DFT results

Formula & Space group & Functional & Result \\
\hline
BaGeSi & P-6m2 & vdW-DF3-opt2 & cell volume V (Z = 1) 79.76 Å³ \\
Ca2FeAlO5 & Ima2 & PBE+U & volume of the conventional unit cell (36 atoms) 443.5 Å³; volume per atom 12.32 Å³ \\
PtZn2Ga & P63/mmc & PBEsol & unit-cell volume 123.8 Å³; number of formula units Z 2 \\
AgAl$_4$ intermetallic & No. 139 & PET-OMat-S (machine-learned potential) & volume of the unit cell (10 atoms) 166.6 Å³ \\
NaBiW$_2$O$_8$ (sodium bismuth double tungstate) & No. 82 & r2SCAN0 & conventional cell volume (24 atoms) 312.5 Å³ \\
rhombohedral caesium germanium chloride & - & PBE+D3 & volume of the conventional unit cell (hexagonal axes, 15 atoms) 468.0 Å³ \\
Al$_6$Rh$_6$SiGe$_2$ & No. 148 & PBEsol & cell volume V (hexagonal axes, 45 atoms) 677.2 Å³ \\
chromium vanadium oxide (CrV$_2$O$_6$) & No. 7 & r2SCAN+U & cell volume V 178.9 Å³; number of formula units Z 2; volume per atom 9.940 Å³ \\
cadmium zinc lead arsenide (CdZnPb$_2$As$_4$) & No. 82 & PET-OMat-S (machine-learned potential) & volume of the unit cell 471.1 Å³; number of formula units Z 2 \\
orthorhombic silicon(IV) selenide & - & optB86b-vdW & volume of the unit cell 332.5 Å³; number of atoms in the cell 12 \\
quartz (silicon(IV) oxide) & No. 154 & PBE & unit cell volume 120.9 Å³; number of atoms in the cell 9; volume per atom 13.43 Å³ \\
Ba2NiF6 & P-3m1 & r2SCAN+rVV10 & cell volume 126.5 Å³; number of atoms in the cell 9 \\
TiSrSi$_2$O$_7$ & No. 63 & LDA & conventional cell volume 526.6 Å³; number of formula units Z 4 \\
Cu$_2$ZnSnS$_4$ (copper zinc tin sulphide) & No. 121 & r2SCAN & unit cell volume (Z = 2) 317.1 Å³ \\
K$_2$ClI & No. 123 & r2SCAN & unit-cell volume (4 atoms) 154.9 Å³ \\
perovskite dysprosium manganite & - & r2SCAN+U & unit-cell volume (20 atoms) 226.4 Å³ \\